First-principles data

| Formula | Symmetry | Case | Theory | Remark | Result |
|---|---|---|---|---|---|
| SnBiBS₄ | P2₁ | negative charge carriers (e⁻) | r²SCAN with spin–orbit coupling | - | Seebeck coefficient at 300 K (doping 1e+18 per cm³) -664 μV/K; Seebeck coefficient at 300 K (doping 1e+19 per cm³) -466 μV/K; Seebeck coefficient at 300 K (doping 1e+20 per cm³) -271 μV/K; Seebeck coefficient at 300 K (doping 1e+21 per cm³) -98 μV/K |
| SrCl2·6H2O | P321 | holes | r²SCAN with spin–orbit coupling | - | Seebeck coefficient at 300 K (doping 1e+18 per cm³) 693 μV/K; Seebeck coefficient at 300 K (doping 1e+19 per cm³) 495 μV/K; Seebeck coefficient at 300 K (doping 1e+20 per cm³) 299 μV/K; Seebeck coefficient at 300 K (doping 1e+21 per cm³) 119 μV/K |
| bismuth sulphide | C2/m | valence-band holes | r²SCAN with spin–orbit coupling | The undoped crystal's own electrons and holes change the coefficient by 10 μV/K or more up to 10¹⁹ per cm³ at 600 K and up to 10²⁰ at 900 K, and the second set's often at heavier doping and lower temperature too. Those values, of which some even have their sign reversed, hang on the gap, and on giving electrons and holes the same relaxation time. r2SCAN usually makes a gap too narrow. HSE06 gives these bands a gap of 0.62 eV | Seebeck coefficient at 300 K (doping 1e+18 per cm³) 511 μV/K; Seebeck coefficient at 300 K (doping 1e+19 per cm³) 314 μV/K; Seebeck coefficient at 300 K (doping 1e+20 per cm³) 134 μV/K; Seebeck coefficient at 300 K (doping 1e+21 per cm³) 44 μV/K |
| ZrAg₂Sr₂S₅ | C2/m | valence-band holes | r²SCAN with spin–orbit coupling | The undoped crystal's own electrons and holes change the coefficient by 10 μV/K or more up to 10¹⁸ per cm³ at 600 K and up to 10¹⁹ at 900 K, and the second set's often at heavier doping and lower temperature too. Those values, of which some even have their sign reversed, hang on the gap, and on giving electrons and holes the same relaxation time. r2SCAN usually makes a gap too narrow. HSE06 gives these bands a gap of 1.16 eV | Seebeck coefficient at 300 K (doping 1e+18 per cm³) 455 μV/K; Seebeck coefficient at 300 K (doping 1e+19 per cm³) 262 μV/K; Seebeck coefficient at 300 K (doping 1e+20 per cm³) 100 μV/K; Seebeck coefficient at 300 K (doping 1e+21 per cm³) 28 μV/K |
| ZnCu₂SiTeSe₃ | Cm | valence-band holes | HSE06 with spin–orbit coupling | - | Seebeck coefficient at 300 K (doping 1e+18 per cm³) 429 μV/K; Seebeck coefficient at 300 K (doping 1e+19 per cm³) 241 μV/K; Seebeck coefficient at 300 K (doping 1e+20 per cm³) 104 μV/K; Seebeck coefficient at 300 K (doping 1e+21 per cm³) 65 μV/K |
| In₂Cu₂SiS₆ | Cc | negative charge carriers (e⁻) | r²SCAN with spin–orbit coupling | The undoped crystal's own electrons and holes change the coefficient by 10 μV/K or more up to 10¹⁸ per cm³ at 900 K, and the second set's often at heavier doping and lower temperature too. Those values hang on the gap, and on giving electrons and holes the same relaxation time. r2SCAN usually makes a gap too narrow. HSE06 gives these bands a gap of 1.69 eV | Seebeck coefficient at 300 K (doping 1e+18 per cm³) -302 μV/K; Seebeck coefficient at 300 K (doping 1e+19 per cm³) -129 μV/K; Seebeck coefficient at 300 K (doping 1e+20 per cm³) -37 μV/K |
| SrZnF4 | I41/a | electrons | r²SCAN with spin–orbit coupling | - | Seebeck coefficient at 300 K (doping 1e+18 per cm³) -419 μV/K; Seebeck coefficient at 300 K (doping 1e+19 per cm³) -227 μV/K; Seebeck coefficient at 300 K (doping 1e+20 per cm³) -76 μV/K |
| anti-CdCl2-type dicesium oxide | - | negative charge carriers (e⁻) | HSE06 with spin–orbit coupling | - | Seebeck coefficient at 300 K (doping 1e+18 per cm³) -369 μV/K; Seebeck coefficient at 300 K (doping 1e+19 per cm³) -182 μV/K; Seebeck coefficient at 300 K (doping 1e+20 per cm³) -54 μV/K |
| MoLa₂O₆ | I4₁/acd | negative charge carriers (e⁻) | HSE06 with spin–orbit coupling | - | Seebeck coefficient at 300 K (doping 1e+18 per cm³) -658 μV/K; Seebeck coefficient at 300 K (doping 1e+19 per cm³) -460 μV/K; Seebeck coefficient at 300 K (doping 1e+20 per cm³) -263 μV/K; Seebeck coefficient at 300 K (doping 1e+21 per cm³) -75 μV/K |
| Y₂Si₃O₃N₄ melilite | - | valence-band holes | HSE06 with spin–orbit coupling | - | Seebeck coefficient at 300 K (doping 1e+18 per cm³) 564 μV/K; Seebeck coefficient at 300 K (doping 1e+19 per cm³) 367 μV/K; Seebeck coefficient at 300 K (doping 1e+20 per cm³) 183 μV/K; Seebeck coefficient at 300 K (doping 1e+21 per cm³) 59 μV/K |
| Hg₂P₂O₇·2H₂O | P1̄ | valence-band holes | r²SCAN with spin–orbit coupling | The holes are so heavy that they may hop rather than move in bands, which the calculation assumes | Seebeck coefficient at 300 K (doping 1e+18 per cm³) 746 μV/K; Seebeck coefficient at 300 K (doping 1e+19 per cm³) 548 μV/K; Seebeck coefficient at 300 K (doping 1e+20 per cm³) 348 μV/K; Seebeck coefficient at 300 K (doping 1e+21 per cm³) 140 μV/K |
| silver indium tungsten oxide | P2/c | valence-band holes | r²SCAN with spin–orbit coupling | The holes are so heavy that they may hop rather than move in bands, which the calculation assumes | Seebeck coefficient at 300 K (doping 1e+18 per cm³) 766 μV/K; Seebeck coefficient at 300 K (doping 1e+19 per cm³) 568 μV/K; Seebeck coefficient at 300 K (doping 1e+20 per cm³) 371 μV/K; Seebeck coefficient at 300 K (doping 1e+21 per cm³) 182 μV/K |
| LiAlTe2 | I-42d | electrons | r²SCAN with spin–orbit coupling | - | Seebeck coefficient at 300 K (doping 1e+18 per cm³) -420 μV/K; Seebeck coefficient at 300 K (doping 1e+19 per cm³) -241 μV/K; Seebeck coefficient at 300 K (doping 1e+20 per cm³) -123 μV/K; Seebeck coefficient at 300 K (doping 1e+21 per cm³) -49 μV/K |
| Sr₆CaHfB₆O₁₈ | R3̄ | valence-band holes | r²SCAN with spin–orbit coupling | The holes are so heavy that they may hop rather than move in bands, which the calculation assumes | Seebeck coefficient at 300 K (doping 1e+18 per cm³) 766 μV/K; Seebeck coefficient at 300 K (doping 1e+19 per cm³) 567 μV/K; Seebeck coefficient at 300 K (doping 1e+20 per cm³) 368 μV/K; Seebeck coefficient at 300 K (doping 1e+21 per cm³) 164 μV/K |
| UO2(OH)2 | Cmce | electrons | HSE06 with spin–orbit coupling | The electrons are so heavy that they may hop rather than move in bands, which the calculation assumes | Seebeck coefficient at 300 K (doping 1e+18 per cm³) -728 μV/K; Seebeck coefficient at 300 K (doping 1e+19 per cm³) -529 μV/K; Seebeck coefficient at 300 K (doping 1e+20 per cm³) -331 μV/K; Seebeck coefficient at 300 K (doping 1e+21 per cm³) -137 μV/K |
| sodium chromate(VI) | Cmcm | valence-band holes | HSE06 with spin–orbit coupling | - | Seebeck coefficient at 300 K (doping 1e+18 per cm³) 664 μV/K; Seebeck coefficient at 300 K (doping 1e+19 per cm³) 466 μV/K; Seebeck coefficient at 300 K (doping 1e+20 per cm³) 274 μV/K; Seebeck coefficient at 300 K (doping 1e+21 per cm³) 127 μV/K |